trigonal MoZrHfN$_3$ (P3m1) by PBE+D3(BJ)-ATM+SOC => unit cell volume (Z = 2) 135.0 Å³, volume per atom 11.25 Å³